DFT results

compound	space group	functional	result
EuFrTe3Zn	Cmcm	r²SCAN+rVV10	unit-cell volume 904.6 Å³; number of atoms in the cell 24
Lu2N	R-3m	rVV10	unit cell volume (hexagonal axes) 341.0 Å³; number of atoms in the cell 18
CsH2PdRb	Cmcm	HSE06	cell volume V (20 atoms) 521.7 Å³
W7Mo	P-4m2	r²SCAN	cell volume V 128.8 Å³; number of atoms in the cell 8
L12 CrPt3	-	r²SCAN+rVV10	cell volume (4 atoms) 58.44 Å³
ordered WTaS2.5Te1.5	P3m1	r²SCAN+D3(BJ)	unit cell volume (12 atoms) 255.9 Å³; volume per atom 21.33 Å³
diamond cubic silicon	-	GFN1-xTB (tight binding)	cell volume V 175.9 Å³; number of atoms in the cell 8
alpha-manganese sulfate	-	rev-vdW-DF2	cell volume V (24 atoms) 289.7 Å³
K3MgNp2O9	P3m1	r²SCAN+U	unit cell volume 214.8 Å³; number of formula units Z 1
In2SSe	P-6m2	vdW-DF-cx	volume of the unit cell 225.9 Å³; number of formula units Z 2; volume per atom 28.24 Å³
Lu6O12W	R-3	r²SCAN	cell volume (hexagonal axes) 727.9 Å³; number of formula units Z 3
Co3F4O2	P4_2/mnm	r²SCAN	volume of the unit cell (Z = 2) 190.4 Å³; volume per atom 10.58 Å³
As2Ga3InSb2	Pm	r²SCAN+SOC	unit-cell volume 217.3 Å³; number of formula units Z 1; volume per atom 27.16 Å³
Ga6InN7	R3m	r²SCAN	unit cell volume (hexagonal axes) 504.3 Å³; number of atoms in the cell 42
CuCdAlO3	Cm	r²SCAN	volume of the conventional unit cell (Z = 2) 148.7 Å³
ordered In0.25Al0.625Ga0.125Te0.125Se0.375S0.5	Cm	HSE06+D3	unit cell volume (32 atoms) 813.2 Å³
InIr2Zr	P4/mmm	MACE-MPA-0 (machine-learned potential)	cell volume (Z = 1) 69.22 Å³
Ga4Se7Sr	C2/c	r²SCAN	unit cell volume 1360 Å³; number of formula units Z 4
LiCu2	P6/mmm	PBE	conventional cell volume 38.80 Å³; number of atoms in the cell 3; volume per atom 12.93 Å³
NbO8Si2Y	I-4	PBE	volume of the unit cell 246.4 Å³; number of atoms in the cell 24; volume per atom 10.27 Å³
C2SnTi3	R3m	r²SCAN	unit cell volume (hexagonal axes, 18 atoms) 239.0 Å³; volume per atom 13.28 Å³
CaGaScZn	F-43m	r²SCAN	unit cell volume 336.6 Å³; number of formula units Z 4; volume per atom 21.04 Å³
AlGaInN3	P3m1	r²SCAN	cell volume V (Z = 1) 74.53 Å³
TiTa3N6	R3	r²SCAN	volume of the conventional unit cell (hexagonal axes, 30 atoms) 338.1 Å³; volume per atom 11.27 Å³
Ho3Se6Sr2	C2/m	r²SCAN+rVV10	volume of the unit cell (Z = 2) 618.2 Å³
N6Pa3Sc	R-3	r²SCAN	unit cell volume (hexagonal axes, Z = 6) 903.0 Å³; volume per atom 15.05 Å³
AgAuGa2Se4	P2/m	r²SCAN+D3(BJ)+SOC	unit-cell volume (8 atoms) 230.3 Å³
MoNb2S6Se2W	P1	GFN1-xTB (tight binding)	conventional cell volume 201.6 Å³; number of formula units Z 1
AuKSe	Cmcm	optB86b-vdW	unit cell volume 349.2 Å³; number of atoms in the cell 12; volume per atom 29.10 Å³
FeHf3Rh2	P4/mmm	optB86b-vdW	volume of the conventional unit cell 98.28 Å³; number of formula units Z 1
InTaO4	P-4m2	MACE-MPA-0 (machine-learned potential)	unit-cell volume 69.53 Å³; number of atoms in the cell 6
GdNiSi3	P2/m	PBE+U	cell volume 166.7 Å³; number of formula units Z 2